Computed values

[GGA-PBEsol] Cd6Cu (R-3) (remark: doubtful: it relaxed to a cell whose proportions differ from the given one's by over 8%): mean atomic volume = 19 Å³/atom
[r²SCAN] LaPdAl3 (Pnma): ρλ along the worst axis = 51.8 ×10⁻¹⁶ Ω m²
[r2SCAN+rVV10] AgZnInTe3 (C2221), (110) surface: surface energy per unit area = 0.5 J/m²
[HSE06] diamond cubic Si (Fd-3m), O in an interstitial position neighboring substitutional Se (remark: shallow levels aren't counted): maximum stable defect charge q = 2 e, minimum stable defect charge q = 0 e
[HSE06] Ca3CeMn4O12 (Pm): calculated Eg (one spin channel) = 3.42 eV
[r²SCAN] U4RhGa12 (Im-3m): number of electrons in occupied 4s states per Ga atom = 1.0, occupied Ga 4s band centre relative to EF = -6.26 eV, number of electrons in occupied 4p states per Ga atom = 1.8, occupied Ga 4p band centre relative to EF = -3.12 eV
[r²SCAN] RhZn6 (Cmmm): mean atoms-in-molecules (AIM) basin volume for Rh = 18.2 Å³, mean atoms-in-molecules (AIM) basin volume for Zn = 14.2 Å³
[r²SCAN] CrVO4-type InPO4 (Cmcm), (111) face, top layer half a plane of In, then O, from the bulk band edges: conduction band minimum below the vacuum level = 5.1 eV
[HSE06] Zr2VAl3 (R-3m), -2.4% uniaxial strain along [0001] (remark: doubtful; without LO-TO splitting): highest Γ-point phonon frequency = 460 cm^-1
[r2SCAN+rVV10] RbHg2AlSe4 (I222): hole eff. mass (c direction) = 1.3 m_e, hole mass along the b-axis = 1.4 m_e, mh* (∥ a) = 1.8 m_e
[r²SCAN] Be2(BO3)(OH) (Pbca): mh* (∥ a) = 2.2 m_e, hole mass along the b-axis = 3.1 m_e, hole eff. mass (c direction) = 7.5 m_e
[r²SCAN] Sc2Ru2Si2C (C2/m): density of states at the Fermi level = 0.50 per eV per atom
[r²SCAN] LaNi2Si (P63/mmc): hyperbolic window width = 0.00 eV, mean imaginary part of the interband dielectric function from 800 to 2500 nm = 26
[r2SCAN+rVV10 with HSE06 band edges] PtAl(111) on a GaS(0001) substrate (remark: this method failed a lab check: a barrier's change between two metals on one substrate): Schottky barrier Φn = 0.423 eV, Schottky barrier Φp = 1.85 eV
[r²SCAN] Sr7GeN6 (Pbcn): elastic stiffness C44 = 39.9 GPa, elastic stiffness C55 = 49.2 GPa, elastic stiffness C66 = 39.3 GPa
[r²SCAN] CuAlTeS (I212121): electron–LO-phonon coupling constant αe = 0.261, electron polaron stabilization energy = 11 meV, electron effective mass including polaronic renormalisation = 0.26 m_e, Fröhlich α (holes) = 0.391, polaronic binding energy of a hole = 17 meV, hole effective mass including the polaron correction = 0.55 m_e
[GGA-PBEsol] Cs2RbMg3H9 (R-3m), -3% axial strain in the [11-20] direction (remark: without LO-TO splitting): highest Γ-point phonon frequency = 1315 cm^-1
[HSE06] ZrN (P-62m), under biaxial strain of +2.4% in the (0001) plane: min. optical phonon freq. at Γ (imag. as negative) = 120.8 cm^-1
[r2SCAN+U+rVV10] C3H9F6N3O2V2 (P2221), neutral vacancy on the O sublattice, O-rich chemical potentials: defect formation energy = 3.6 eV
[r2SCAN + spin-orbit coupling] TlSeO2F (P21/m): r2SCAN band gap with spin-orbit coupling = 2.96 eV
[HSE06] orthorhombic PbCl2: calculated minimum direct band gap = 4.13 eV, calculated energy gap including spin-orbit interaction = 3.35 eV, calculated Eg^dir (with SOC) = 3.51 eV; vs experimental value: band gap 4.88 eV (orthorhombic, 298 K), band gap 4.86 eV (orthorhombic, 5 K, from n=1 and n=2 excitons, assumed hydrogenic, exciton series)
[r²SCAN] Ba3YRu2O9 (P-3m1): average ruthenium spin moment with its induced spin polarisation included = 2.49 μB
[r2SCAN+rVV10] orthorhombic SrZrO3(001) covered by MnSb(10-10): shortest film–substrate distance = 1.98 Å, interface dipole barrier = 1.48 eV
[r²SCAN] Dy3Sc2S7 (C2/m) (remark: metallic, and in good metals electrons carry most of the heat): bulk modulus divided by modulus of rigidity = 1.88, P-wave velocity VP = 5.35 km/s, S-wave velocity VS = 2.98 km/s, mean sound speed = 3.32 km/s, characteristic Debye temperature Θ = 358 K, minimum lattice contribution to the thermal conductivity = 0.82 W m-1 K-1
[r2SCAN with HSE06 band edges] VZn3 on 6H-SiC(000-1) (remark: this method failed its lab check): Schottky barrier Φn = 1.30 eV, Schottky barrier Φp = 1.61 eV
[r²SCAN] BaGdCo2O5 (P4/mmm), (100) surface, ending in BaGdO2 over Co2O3: workfunction = 2.3 eV
[r²SCAN] BaIrIn4 (Pmma), (001) face, top layer Ba, then 2 In: surface energy per unit area = 0.7 J/m²
[GGA-PBEsol] SrNi3O4 (Cmmm) (remark: without LO-TO splitting): highest Γ-point phonon frequency = 603 cm^-1
[r²SCAN] C2H8Ag2ClN5O3S2 (P-1): Eg (r2SCAN, no SOC) = 2.73 eV
[TASK] C9Cl5N (P-1) (remark: doubtful): me* = 4.11 m_e
[HSE06] AgAlBr4 (P-42c): calculated energy gap = 4.4 eV
[r2SCAN+rVV10 with HSE06 band edges] AgBi2Se3Cl (P21/m), Se vacancy, site 2e at 0.69 0.25 0.59 (remark: further charges may be stable): (+2/0) level relative to the valence band maximum = 0.62 eV, (+2/0) level's depth below the conduction band minimum = 0.49 eV